Simulation summary

Within r2SCAN+U, Ba2NiWO6 (Fm-3m) is found to have a formation energy of -2.62 eV per atom.
ScHfAl4 (F-43m) was studied in PET-OMAD-S (machine-learned potential), where its formation energy equals -0.46 eV per atom.
Within r2SCAN meta-GGA, Ga3AsSb2 (Cm) is found to have a formation energy of 0.06 eV per atom.
Within r2SCAN+rVV10, KLi2LaCl6 (R3) is found to have a formation energy of -2.40 eV per atom.
MnFeGe (Pmmn) was studied in SevenNet-l3i5 (machine-learned potential), where its formation energy equals -0.13 eV per atom.
Sn4N4At3Br (Fmm2) was studied in rVV10, where its formation energy equals 0.00 eV per atom.
Within TPSS, KNaSrCaBr6 (R3) (remark: doubtful: it includes the strain energy of another functional's geometry) is found to have a formation energy of -2.04 eV per atom.
Within r2SCAN+rVV10, Y6CN2 (C2/m) is found to have a formation energy of -1.01 eV per atom.